| formula | symmetry | case | theory | remark | result |
|---|---|---|---|---|---|
| InY2NaS4 | R-3m | - | r2SCAN | - | crystal density 3.81 g/cc; formation energy ΔEcp relative to the most competing phases 29 meV atom⁻¹; cohesive energy of the solid 4.83 eV per atom |
| amorphous As15Ge13Se72 | - | - | r2SCAN+rVV10 | a learned potential made the glass | volumetric mass density 4.24 g/cc |
| double perovskite IrCaBa2O6 | - | - | r2SCAN | - | crystal density 6.83 g/cc; formation energy ΔEcp relative to the most competing phases -97 meV atom⁻¹; cohesive energy of the solid 5.41 eV per atom |
| Ti3Rh2 | P4/mmm | - | r2SCAN | - | crystal density 7.67 g/cc; formation energy ΔEcp relative to the most competing phases 70 meV atom⁻¹; cohesive energy of the solid 5.64 eV per atom; electronic DOS g(EF) 0.92 per eV per atom |
| Ga5CaSi3 | P21/m | - | r2SCAN | - | crystal density 4.27 g/cc; formation energy ΔEcp relative to the most competing phases 49 meV atom⁻¹; cohesive energy of the solid 3.55 eV per atom; electronic DOS g(EF) 0.03 per eV per atom |
| ZrSr23Ba8O32 | P4/mmm | - | PBE0 | - | crystal density 5.37 g/cc; formation energy ΔEcp relative to the most competing phases 101 meV atom⁻¹ |
| Sc2InN2 | Pmmn | no spin | r2SCAN | - | crystal density 5.34 g/cc; cohesive energy of the solid 5.72 eV per atom; electronic DOS g(EF) 0.129 per eV per atom |
| Zn2Ti2Sc | C2/m | - | r2SCAN | - | crystal density 5.33 g/cc |